Simulation summary

compound; space group; case; method; remark; result
NaGe3P3; No. 26; -; r2SCAN + SOC; -; intrinsic thermopower at 900 K -358 μV/K
ZrTi3N4H4; No. 107; -; PET-MAD-S 1.6 (machine-learned potential); doubtful: the cell and its end members may not have kept one structure; ZrNH–TiNH mixing energy (P4/nmm endmembers as reference) 14.21 meV/atom
Ba2Pt4Sn3As; No. 115; -; DFT (r2SCAN); -; "interband contribution to ε_2 at 0.5 eV 79; interband contribution to ε_2 at 0.75 eV 38; interband contribution to ε_2 at 1 eV 26; interband contribution to ε_2 at 1.25 eV 34; interband contribution to ε_2 at 1.5 eV 23; interband contribution to ε_2 at 2 eV 12"
Ba3CaGe2O6; P-3m1; -; DFT (r2SCAN); -; bulk modulus K 74 GPa
P-6m2 LiPd(10-11) on I-42m Zr3GeO8(103); -; -; r2SCAN+rVV10; this method failed a lab check: work of separation; work per unit area to separate the interface into two free surfaces 2.53 J m⁻²
Sr2GaSbSe5; No. 36; -; r2SCAN+rVV10; without LO-TO splitting; highest optical phonon frequency at Γ 281 cm⁻¹
HfTi3Zn8; P3m1; -; PBEsol+DMFT; -; "largest local d moment surviving at long times in the paramagnet 0.890 μB; maximum short-time (τ = 0) d-shell moment 1.889 μB"
Tb3FeB7; No. 63; -; DFT (r2SCAN); -; "C11 337 GPa; C12 85.0 GPa; C13 85.3 GPa; C22 327 GPa; C23 82.5 GPa; C33 351 GPa"
Ru2FeGa; No. 123; -; DFT (r2SCAN); -; "V_zz at the Ru nucleus -3.23 ×10²¹ V/m²; electric field gradient asymmetry η at the ruthenium nucleus 0.37; Ru quadrupolar coupling magnitude 35.9 MHz; max. NQR freq. (Ru) 10.5 MHz; V_zz at the Fe nucleus -0.98 ×10²¹ V/m²; electric field gradient asymmetry η at the iron nucleus 0.00"
TaC; Fm-3m; Zr migration by the vacancy mechanism, rock-salt, on Ta's site, paired with a vacancy of Ta; DFT (r2SCAN); -; "barrier to long-range migration in three dimensions 5.38 eV; highest transition state energy for dopant hopping 5.20 eV"
germanium phosphide (GeP); No. 164; -; r2SCAN+rVV10; -; "P–P nearest-neighbor distance 2.18 Å; first-neighbor distance r(Ge–P) 2.44 Å"
(001) RbHg2 surface; No. 74; top layer Rb, then 2 Hg; DFT (r2SCAN); -; E_surf 0.25 J m⁻²